Ca3ZnO4 (Cmmm), -2.4% uniaxial strain along [001] by r2SCAN+D3(BJ)-ATM → frequency of the lowest Γ-point optical mode (negative values denote imaginary frequencies) -65.86 cm⁻¹, mean high-frequency relative permittivity 3.857, n_avg (long-wavelength limit, mean over directions) 1.964
BaCd2Sb (P4mm) by PET-OMat-S (machine-learned potential) → frequency of the lowest Γ-point optical mode (negative values denote imaginary frequencies) 29.26 cm⁻¹